{"formula": "Ge1 Pt1 Zn1", "sg": "P4_2/mmc", "xc": "isotropic Eliashberg theory in r²SCAN", "T_c (iso. Eliashberg, r2SCAN) [K]": 3.8}
{"formula": "PtHgCd", "sg": "Pmmm", "xc": "isotropic Eliashberg theory in r²SCAN", "T_c (iso. Eliashberg, r2SCAN) [K]": 0.0}
{"formula": "C4 Mo2 Sc1 Zr1", "sg": "P-3m1", "xc": "isotropic Eliashberg theory in r²SCAN", "T_c (iso. Eliashberg, r2SCAN) [K]": 15.0}
{"formula": "In1 Li2 Tl1", "sg": "Fm-3m", "xc": "isotropic Eliashberg theory in r²SCAN", "T_c (iso. Eliashberg, r2SCAN) [K]": 2.9}
{"formula": "Ba4 Ga1 Hg1", "sg": "P4/mmm", "xc": "isotropic Eliashberg theory in r²SCAN", "T_c (iso. Eliashberg, r2SCAN) [K]": 0.0}
{"formula": "Al1 Si3 Y2", "sg": "Imm2", "xc": "isotropic Eliashberg theory in r²SCAN", "T_c (iso. Eliashberg, r2SCAN) [K]": 1.7}
{"formula": "B4 Mg3", "sg": "Immm", "xc": "isotropic Eliashberg theory in r²SCAN", "T_c (iso. Eliashberg, r2SCAN) [K]": 0.0}
{"formula": "Pt7 Zn1", "sg": "Fm-3m", "xc": "isotropic Eliashberg theory in r²SCAN", "T_c (iso. Eliashberg, r2SCAN) [K]": 0.7}
{"formula": "Ac1 Sr1 Tl2", "sg": "Amm2", "xc": "isotropic Eliashberg theory in r²SCAN", "T_c (iso. Eliashberg, r2SCAN) [K]": 0.6}
{"formula": "NiAs-type PtPb", "xc": "isotropic Eliashberg theory in r²SCAN", "T_c (iso. Eliashberg, r2SCAN) [K]": 2.5}